Computed values

r2SCAN+rVV10 run on GeTeSe (P1) finished: heat capacity Cv at 50 K = 33.3 J/(mol K), heat capacity Cv at 100 K = 53.4 J/(mol K), heat capacity Cv at 200 K = 67.5 J/(mol K), heat capacity Cv at 298 K = 71.4 J/(mol K), heat capacity Cv at 600 K = 73.8 J/(mol K), heat capacity Cv at 1000 K = 74.4 J/(mol K)